According to r²SCAN, columbite TiO2 has a hole Frohlich coupling of 2.44, a hole polaron binding of 238 meV, a hole polaron mass of 3.2 m_e and a mean longitudinal polar phonon of 94 meV.
According to r²SCAN, K2PuSi2O6 (R-3m) has a formation energy of -2.7 eV per atom.
At the HSE06 level, a Zr2In(100) slab (C2/m) (11.5 Å film) shows a density of states within about 0.2 eV of the Fermi level of 0.517 states/eV per atom.
At the HSE06 level, La4N2S3 (Pnnm) shows a theoretical least direct gap of 2.54 eV.
According to PBEsol, Mn2Al3Ga3 (C222) has a net magnetic moment of 0.5 μB per atom.
At the r²SCAN level, La5O2NS4 (C2/m) (at 600 K) shows a median speed (heat carriers along the best direction) of 1.8 km/s and a median lifetime (heat carriers along the best direction) of 4.1 ps.
According to r2SCAN+rVV10 shifted to the HSE06 gap, BaSnSeS (P6_3mc) has a refractive index at 589 nm (across c) of 3.78 and a refractive index at 589 nm (along c) of 3.12.
According to r2SCAN+U, Ba2NdMoO6 (P-1) (remark: 4f moments left out) has a log moment slope with log volume of 0.38 and a hydrostatic bulk modulus of 134 GPa.